Simulation summary

Compound  Symmetry  Theory  Result
InGaAl2P4  P-4m2  GGA-PBE  unit cell volume 177.2 Å³; number of atoms in the cell 8
AlB3N4  No. 44  rev-vdW-DF2  cell volume V 165.4 Å³; number of atoms in the cell 16
Cu3BiSe4  C2/m  HSE06 hybrid DFT  cell volume 332.5 Å³; number of formula units Z 2
Mo6AlPt  Pm-3  PET-OMat-S (machine-learned potential)  volume of the conventional unit cell 124.3 Å³; number of formula units Z 1
HfAl2  No. 65  SevenNet-l3i5 (machine-learned potential)  volume of the unit cell (12 atoms) 213.7 Å³; volume per atom 17.81 Å³
Y2GeAs  No. 63  r2SCAN+rVV10  unit cell volume 378.9 Å³; number of atoms in the cell 16
Ba4SrGe3  No. 140  GGA-PBEsol  unit cell volume (Z = 4) 1132 Å³
ordered Mg0.5Cd2.5As2  No. 59  r2SCAN+rVV10  unit cell volume (40 atoms) 1006 Å³
Si64F  No. 215  r2SCAN meta-GGA  cell volume (Z = 1) 1297 Å³
HfAu5Zn4  No. 123  GGA-PBEsol  unit cell volume 159.9 Å³; number of atoms in the cell 10; volume per atom 15.99 Å³
CdZn2O3  No. 186  PET-MAD-S 1.6 (machine-learned potential)  volume of the unit cell 157.8 Å³; number of atoms in the cell 12
Ta3Ru  No. 63  GGA-PBEsol  volume of the conventional unit cell (16 atoms) 262.7 Å³